DFT results

Compound; Symmetry; Theory; Result
Na4MnSiF12; R-3m; MACE-MPA-0 (machine-learned potential); "unit cell volume (hexagonal axes) 703.8 Å³; number of formula units Z 3; volume per atom 13.03 Å³"
BaMoRuAs2; I-4m2; mBEEF; "unit cell volume 219.1 Å³; number of atoms in the cell 10"
SrAl2HfO6; R32; r2SCAN; "unit cell volume (hexagonal axes, Z = 3) 305.3 Å³; volume per atom 10.18 Å³"
PuNi3-type GdFe3; -; r2SCAN; "unit cell volume (hexagonal axes, Z = 9) 574.6 Å³; volume per atom 15.96 Å³"
WMnSb; F-43m; r2SCAN; "unit cell volume 202.3 Å³; number of atoms in the cell 12; volume per atom 16.86 Å³"
lanthanum metaborate; C2/c; r2SCAN; "unit cell volume (40 atoms) 422.0 Å³; volume per atom 10.55 Å³"
tetragonal SrC2; I4/mmm; PBEsol; unit cell volume (6 atoms) 111.1 Å³
In4Al3N6Sb; R3m; PBEsol; "unit cell volume (hexagonal axes, Z = 3) 644.0 Å³; volume per atom 15.33 Å³"
ThBC; C2/m; r2SCAN; "unit cell volume 182.9 Å³; number of formula units Z 4"
cubic double perovskite caesium silver indium bromide; -; PBEsol+D3(BJ); unit cell volume (Z = 4) 1248 Å³
C49 titanium disilicide; Cmcm; revTPSS; "unit cell volume 166.7 Å³; number of formula units Z 4; volume per atom 13.89 Å³"
YAgTe2; P-3m1; PBEsol; "unit cell volume 108.7 Å³; number of formula units Z 1"